First-principles data

1. ZrRh6Ge4 in No. 187: r²SCAN L* (CIELAB colour) 78, a* -1, CIELAB yellow-blue coordinate b* 3, C* value in CIELAB color space 3
2. WMoMn2P4 in No. 187: r²SCAN L* (CIELAB colour) 76, a* 0.00, CIELAB yellow-blue coordinate b* 1, C* value in CIELAB color space 1
3. Li3Cu4F12 in Im-3: r²SCAN L* (CIELAB colour) 22, a* -13, CIELAB yellow-blue coordinate b* 5, C* value in CIELAB color space 14
4. SrZn11 in No. 141: r²SCAN L* (CIELAB colour) 89, a* -1, CIELAB yellow-blue coordinate b* 0.00, C* value in CIELAB color space 1
5. Sr2MgAg4In3 in No. 115: r²SCAN L* (CIELAB colour) 88, a* -2, CIELAB yellow-blue coordinate b* 12, C* value in CIELAB color space 13
6. Sc4Ag3 in No. 139: r²SCAN L* (CIELAB colour) 75, a* -2, CIELAB yellow-blue coordinate b* 1, C* value in CIELAB color space 2
7. La3YCo in No. 12: r²SCAN L* (CIELAB colour) 81, a* -1, CIELAB yellow-blue coordinate b* 1, C* value in CIELAB color space 1
8. hcp Co in P63/mmc: r²SCAN L* (CIELAB colour) 85, a* -2, CIELAB yellow-blue coordinate b* -4, C* value in CIELAB color space 4
9. SrPdCuSi2 in I-4m2: r²SCAN L* (CIELAB colour) 75, a* -1, CIELAB yellow-blue coordinate b* 19, C* value in CIELAB color space 19
10. Pd3Ag2Au6 in No. 12: r²SCAN L* (CIELAB colour) 80, a* 1, CIELAB yellow-blue coordinate b* 6, C* value in CIELAB color space 6
11. cubic Laves phase HoRh2: r²SCAN L* (CIELAB colour) 83, a* 4, CIELAB yellow-blue coordinate b* 2, C* value in CIELAB color space 5
12. La2Cu3Au2 in No. 12: r²SCAN L* (CIELAB colour) 79, a* 4, CIELAB yellow-blue coordinate b* 10, C* value in CIELAB color space 11
13. CaCuAs2 in No. 63: r²SCAN L* (CIELAB colour) 72, a* 5, CIELAB yellow-blue coordinate b* 6, C* value in CIELAB color space 8
14. Sr2MgIr3Ga4 in P-4m2: r²SCAN L* (CIELAB colour) 80, a* 2, CIELAB yellow-blue coordinate b* 1, C* value in CIELAB color space 2
15. Zr2Rh5Ir in No. 55: r²SCAN L* (CIELAB colour) 77, a* 12, CIELAB yellow-blue coordinate b* -3, C* value in CIELAB color space 13
16. La2ZnSb4 in P-4m2: r²SCAN+rVV10 L* (CIELAB colour) 72, a* -1, CIELAB yellow-blue coordinate b* -1, C* value in CIELAB color space 2
17. HgSn2Bi2 in C2/m: r²SCAN+rVV10 L* (CIELAB colour) 92, a* 0.00, CIELAB yellow-blue coordinate b* 2, C* value in CIELAB color space 2
18. Y3Mg4Pt4 in No. 71: r²SCAN L* (CIELAB colour) 83, a* -1, CIELAB yellow-blue coordinate b* 9, C* value in CIELAB color space 9
19. Ca5Mg2In in Pbam: r²SCAN L* (CIELAB colour) 85, a* -2, CIELAB yellow-blue coordinate b* 7, C* value in CIELAB color space 7
20. La2ScIr4Si3 in No. 115: r²SCAN L* (CIELAB colour) 71, a* -1, CIELAB yellow-blue coordinate b* -4, C* value in CIELAB color space 4
21. ThIn in No. 57: r²SCAN L* (CIELAB colour) 83, a* -1, CIELAB yellow-blue coordinate b* 3, C* value in CIELAB color space 3
22. CaRuRhB2 in No. 119: r²SCAN L* (CIELAB colour) 69, a* -5, CIELAB yellow-blue coordinate b* 11, C* value in CIELAB color space 12
23. MgRuGe in No. 62: r²SCAN L* (CIELAB colour) 75, a* 3, CIELAB yellow-blue coordinate b* 7, C* value in CIELAB color space 7
24. NdNi4Cd in No. 216: r²SCAN L* (CIELAB colour) 81, a* 0.00, CIELAB yellow-blue coordinate b* 13, C* value in CIELAB color space 13